Within HSE06+D3, C8H14O6S2 [No. 2] is found to have a unit cell volume (30 atoms) of 274.3 Å³. Within SevenNet-0 (machine-learned potential), TbCu4Au [No. 216] is found to have a unit cell volume (Z = 4) of 362.8 Å³. CdSnP2 chalcopyrite was studied in r2SCAN, where its volume of the conventional unit cell (Z = 4) equals 407.7 Å³. CuInSe2 [No. 166] was studied in HSE06, where its cell volume V (hexagonal axes, 12 atoms) equals 245.2 Å³. rock-salt LaSb [Fm-3m] was studied in PBE0, where its volume of the unit cell equals 279.4 Å³, its number of formula units Z equals 4 and its volume per atom equals 34.92 Å³. Within r2SCANh, MgSnAs2 [P-4m2] is found to have a conventional cell volume of 109.2 Å³ and a number of atoms in the cell of 4. BaNiSb [P63/mmc] was studied in r2SCAN+rVV10, where its unit-cell volume equals 165.8 Å³ and its number of formula units Z equals 2. MnAlSi [No. 62] was studied in r2SCAN, where its cell volume equals 142.1 Å³, its number of atoms in the cell equals 12 and its volume per atom equals 11.84 Å³. Nb3VTe8 [No. 187] was studied in r2SCAN+rVV10, where its unit cell volume (Z = 1) equals 323.6 Å³. pyrochlore Ca2Os2O7 was studied in r2SCAN, where its cell volume V equals 1075 Å³ and its number of atoms in the cell equals 88. Within HSE06+D3(BJ), laitakarite (Bi4Se3) [No. 166] is found to have a volume of the unit cell (hexagonal axes, Z = 3) of 603.1 Å³ and a volume per atom of 28.72 Å³. Li2Mg2W2O9 [No. 158] was studied in r2SCAN, where its conventional cell volume equals 314.7 Å³ and its number of atoms in the cell equals 30. Within PBE, Sc5InN6 [No. 10] is found to have a volume of the unit cell of 140.9 Å³ and a number of formula units Z of 1. Within r2SCAN, Zn2AuGaO4 [No. 160] is found to have a cell volume V (hexagonal axes) of 299.5 Å³ and a number of formula units Z of 3. Within PET-OMat-S (machine-learned potential), cubic perovskite CsCdBr3 is found to have a conventional cell volume of 177.6 Å³ and a number of formula units Z of 1. RbCu4S3 [P4/mmm] was studied in PET-OMat-S (machine-learned potential), where its cell volume V (Z = 1) equals 146.1 Å³.